When intermetallic Ta3Pt5 [Cmmm] is calculated with HSE06, the mean atomic volume is 15.9 Å^3/atom.
When half-Heusler ScPdSb is calculated with r²SCAN, the Fröhlich coupling constant α for electrons is 0.222, the electron polaron binding energy is 6.1 meV, the electron polaron effective mass is 0.87 m₀, the Fröhlich α (holes) is 0.140, the h⁺ polaron binding energy is 3.8 meV and the m_pol (holes) is 0.39 m₀.
We ran r²SCAN+rVV10 on intermetallic BaPtBi [C2/m] and found that its mean interband ε″ (800–2500 nm) is 13.
We ran PBEsol on A15 trivanadium silicide ([111] axis strained by +1.5%, remaining dimensions unchanged) and found that its near-Fermi-level density of states (DOS, window half-width ≈ 0.2 eV) is 1.507 states/eV per atom, its E_strain is 2.532 meV atom⁻¹ and its axial stress under uniaxial loading (tensile positive) is 4.275 GPa.